Simulation summary

In6Te3SeS2 (P1) by rVV10 => cell volume V (Z = 1) 363.4 Å³, volume per atom 30.29 Å³
Sb3NTe3 (P-62m) by PBE => cell volume V 221.0 Å³, number of formula units Z 1
YPd5P (P4/mmm) by r2SCAN => cell volume V 113.7 Å³, number of atoms in the cell 7
GePb6C (Pm) by LDA => cell volume V (Z = 1) 209.8 Å³, volume per atom 26.23 Å³
Nb2PtAg3 (Pmm2) by r2SCAN => cell volume V (Z = 1) 100.6 Å³, volume per atom 16.76 Å³
In2GaAlAs4 (Pmm2) by r2SCAN => cell volume V 204.1 Å³, number of formula units Z 1
V3Sb4 (C2/m, #12) by r2SCAN => cell volume V 315.8 Å³, number of atoms in the cell 14
NaMgTlF4 (I4mm) by PBEsol => cell volume V (Z = 2) 208.7 Å³